{"formula": "In₄NP₂As", "sg": "R3m, No. 160", "xc": "v2-sregTM", "density of states within about 0.2 eV of the Fermi level [states/eV per atom]": 0.072}
{"formula": "RuLa₂", "sg": "Pnma, No. 62", "xc": "r2SCAN", "interband ε2 (3 eV)": 18, "interband ε2 (5 eV)": 6.9}
{"formula": "Mo8Si15Sb", "sg": "P4mm", "case": "dilute Sb solute", "xc": "r2SCAN", "heat of solution of the dopant [eV]": 1.76, "heat of solution of the dopant at saturation [eV]": 1.76, "change of volume by one atom of the dopant [Å³]": 9.4}
{"formula": "Al₂Zn₂S₅", "sg": "P2₁, No. 4", "xc": "r2SCAN", "elastic constant (C11) [GPa]": 91.8, "elastic constant (C12) [GPa]": 18.8, "elastic constant (C13) [GPa]": 29.4, "elastic constant (C22) [GPa]": 108, "elastic constant (C23) [GPa]": 17.6, "elastic constant (C33) [GPa]": 91.6}
{"formula": "AuAgSr₄N₂", "sg": "Amm2, No. 38", "xc": "r2SCAN", "elastic constant (C44) [GPa]": 21.4, "elastic constant (C55) [GPa]": 24.5, "elastic constant (C66) [GPa]": 22.8}
{"formula": "W4ZnGeC2", "sg": "P-6m2", "xc": "r2SCAN", "energy of formation [eV/atom]": 0.17}
{"formula": "In₂CaSe₄", "sg": "Cccm, No. 66", "xc": "r2SCAN+rVV10", "distance to the next valence band [eV]": 0.00}
{"formula": "Ga₂TiTa₅C₂", "sg": "Amm2, No. 38", "xc": "PBEsol", "lowest optical phonon at the zone centre (negative if imaginary) [cm⁻¹]": 95.25}